Task: estimate the r2SCAN+rVV10 result for YRu₂Ge₂ (No. 139).
Answer: unit cell volume 174.8 Å³ and number of formula units Z 2

Q: What does MACE-MPA-0 (machine-learned potential) give for ordered PbCdS₁.₇₅Se₀.₂₅ (No. 156)?
A: The unit cell volume is 502.4 Å³, the number of atoms in the cell is 16 and the volume per atom is 31.40 Å³.

Task: estimate the DFT-PBEsol result for La₆NiSn₂ (No. 225).
Answer: unit cell volume (Z = 4) 1053 Å³

Task: estimate the PET-OMAD-S (machine-learned potential) result for WZr₂SnS₈ (No. 12).
Answer: unit cell volume 530.2 Å³, number of formula units Z 2 and volume per atom 22.09 Å³

Task: estimate the r2SCAN+D3(BJ) result for Al2B4N3As3 (Amm2).
Answer: unit cell volume 347.3 Å³ and number of atoms in the cell 24

Q: What does r2SCAN+D3(BJ) give for Ga₄Te₃Se (No. 6)?
A: The unit cell volume is 231.1 Å³ and the number of formula units Z is 1.

Task: estimate the DFT-r2SCAN result for Rb₂O₂H₂SeCl₄ (No. 36).
Answer: unit cell volume (Z = 4) 962.3 Å³ and volume per atom 21.87 Å³

Q: What does rev-vdW-DF2 give for Sc₄TeSe₃Cl₄ (No. 42)?
A: The unit cell volume (48 atoms) is 1227 Å³.